Computed values

## NiTc3P4 [Pm]
r2SCAN meta-GGA results
mean interband ε2 from 800 to 2500 nm: 21

## MgHfZr2 [R-3m]
r2SCAN meta-GGA results
mean interband ε2 from 800 to 2500 nm: 37

## Pt2GeSi [Pmc2_1]
r2SCAN meta-GGA results
mean interband ε2 from 800 to 2500 nm: 21

## RhNi3Y2 [R-3m]
r2SCAN meta-GGA results
mean interband ε2 from 800 to 2500 nm: 46

## ZnIr4La2Sb3 [P-4m2]
r2SCAN meta-GGA results
mean interband ε2 from 800 to 2500 nm: 26

## CuMnY2C [P4/mmm]
r2SCAN meta-GGA results
mean interband ε2 from 800 to 2500 nm: 24

## RuVTa [I4mm]
r2SCAN meta-GGA results
mean interband ε2 from 800 to 2500 nm: 47

## Ru4ScGe3 [I4/mmm]
r2SCAN meta-GGA results
mean interband ε2 from 800 to 2500 nm: 8.1

## Zn3Pd2RhZr3 [P-62m]
r2SCAN meta-GGA results
mean interband ε2 from 800 to 2500 nm: 39

## InCo4Yb7Ge12 [P4/m]
r2SCAN meta-GGA results
mean interband ε2 from 800 to 2500 nm: 30

## PtY4AsTe2 [P2/m]
r²SCAN+rVV10 results
mean interband ε2 from 800 to 2500 nm: 13

## CuEuSb [P6_3/mmc]
r2SCAN meta-GGA results
mean interband ε2 from 800 to 2500 nm: 6.8

## Ga5PdSc6 [Cmmm]
r2SCAN meta-GGA results
mean interband ε2 from 800 to 2500 nm: 30

## InZn2Ta [P4/mmm]
r2SCAN meta-GGA results
mean interband ε2 from 800 to 2500 nm: 12

## Rh2MgAs [P4/mmm]
r2SCAN meta-GGA results
mean interband ε2 from 800 to 2500 nm: 24

## TiV2C2 [Immm]
r2SCAN meta-GGA results
mean interband ε2 from 800 to 2500 nm: 30

## Al2RhHf6 [P-62m]
r2SCAN meta-GGA results
mean interband ε2 from 800 to 2500 nm: 28

## YRuP [Pnma]
r2SCAN meta-GGA results
mean interband ε2 from 800 to 2500 nm: 27

## CrMo4V5 [P4/mmm]
r2SCAN meta-GGA results
mean interband ε2 from 800 to 2500 nm: 40

## W2Sc2Si2C [C2/m]
r2SCAN meta-GGA results
mean interband ε2 from 800 to 2500 nm: 30

## MgScSi [I4/mmm]
r2SCAN meta-GGA results
mean interband ε2 from 800 to 2500 nm: 24

## Zn2RhBaGe [P4/mmm]
r2SCAN meta-GGA results
mean interband ε2 from 800 to 2500 nm: 11

## PrIr3B2 [P6/mmm]
r2SCAN meta-GGA results
mean interband ε2 from 800 to 2500 nm: 25

## BiIr2Ca5 [I4/mcm]
r2SCAN meta-GGA results
mean interband ε2 from 800 to 2500 nm: 19

## Bi2Pd9Zr [P4/mmm]
r2SCAN meta-GGA results
mean interband ε2 from 800 to 2500 nm: 38

## Ga4IrSr [Pmma]
r2SCAN meta-GGA results
mean interband ε2 from 800 to 2500 nm: 16

## SnCuSc [P6_3mc]
r2SCAN meta-GGA results
mean interband ε2 from 800 to 2500 nm: 14

## W3YB4 [Pmm2]
r2SCAN meta-GGA results
mean interband ε2 from 800 to 2500 nm: 33

## ZrNiRhZn [I-4m2]
r2SCAN meta-GGA results
mean interband ε2 from 800 to 2500 nm: 29

## Al2Au3 [Pnma]
r2SCAN meta-GGA results
mean interband ε2 from 800 to 2500 nm: 50

## In2ZnNi2 [P-3m1]
r2SCAN meta-GGA results
mean interband ε2 from 800 to 2500 nm: 16

## NiMn3Zr2 [R-3m]
r2SCAN meta-GGA results
mean interband ε2 from 800 to 2500 nm: 39